{"compound": "Pt5NiCu4", "space_group": "P4/mmm", "system": "(110)-oriented surface, 7.7 Å film", "method": "r2SCAN", "net magnetic moment [μB per atom]": 0.17}
{"compound": "Y2Mn2B2C", "space_group": "C2/m", "method": "r2SCAN", "colour CIELAB (L*)": 73, "colour CIELAB (a*)": -1, "colour CIELAB (b*)": 0.00, "colour CIELAB (C*)": 1}
{"compound": "α-MnMoO4", "space_group": "C2/m", "system": "temperature: 300", "method": "Boltzmann equation in PET-OMat, on a structure that the potential relaxed and DFT didn't", "mean width of the phonons, as a share of their frequency, at 300 K by the Boltzmann equation in a learned potential [%]": 7.40, "share of the lattice thermal conductivity that is tunnelling between modes at 300 K by the Boltzmann equation in a learned potential [%]": 37.00, "share of the heat-carrying phonons' scattering that is by four-phonon collisions at 300 K by the Boltzmann equation in a learned potential [%]": 27.0, "free path beyond which half of the heat is carried at 300 K by the Boltzmann equation in a learned potential [nm]": 6.6}
{"compound": "C16H13CuIN2P", "space_group": "P-1", "method": "r2SCAN+SOC", "valence spin splitting [meV]": 0.00, "valence spin splitting coefficient α [eV Å]": 0.00, "conduction spin splitting [meV]": 0.00, "conduction spin splitting coefficient α [eV Å]": 0.00}
{"compound": "Nb2CrCo3", "space_group": "R-3m", "method": "r2SCAN", "formation energy [eV per atom]": 0.00}
{"compound": "amorphous Si56N44 at 2.637 g/cm³", "method": "r2SCAN+rVV10", "remark": "a learned potential made the glass", "harmonic heat capacity (500 K) [J/(g K)]": 0.927, "harmonic heat capacity (600 K) [J/(g K)]": 0.982}
{"compound": "Mg2Pt4B", "space_group": "Cmmm", "system": "-3% biaxial strain in the (001) plane, other dimensions held", "method": "r2SCAN", "density of states within about 0.2 eV of the Fermi level [states/eV per atom]": 0.273, "energy relative to the unstrained cell [meV/atom]": 40.41, "mean in-plane stress, positive in tension [GPa]": -15.74}
{"compound": "LiNi3Mo4O16", "space_group": "P2", "method": "r2SCAN", "density [g/cm³]": 5.45, "energy above competing phases [meV/atom]": 26, "cohesive energy [eV/atom]": 5.35}